Computed values

Dy2BiN in P4/nmm, #129 / PBEsol, quasi-harmonic to first order / mean linear thermal expansion from 300 to 1000 K by PBEsol 10.0 10⁻⁶/K / mean linear thermal expansion at 300 K by PBEsol 9.6 10⁻⁶/K / mean Grüneisen parameter at 300 K by PBEsol 1.28 / thermal pressure coefficient at 300 K by PBEsol 2.13 MPa/K